Computed values

According to r2SCAN+U, NaMgNpBr6 (space group P-31c) has a total magnetic moment of 4.00 μB/formula unit.